DFT results

triclinic Mn4Li8O11 (P1, #1) by r2SCAN+U -> electron DOS effective mass 16 m_0, effective conduction band density of states (300 K) 1.7e+21 cm⁻³, energy distance to the next-lowest conduction band with the same spin orientation 0.01 eV, effective mass of holes 16 m_0, valence-band density-of-states effective mass 11 m_0, effective density of states at the valence band edge at room temperature 9.7e+20 cm⁻³
monoclinic V3Mg2O8 (C2/m, #12) by r2SCAN+U -> avg. on-site spring constant k of Mg 118 N/m, avg. on-site spring constant k of V 384 N/m, avg. on-site spring constant k of O 226 N/m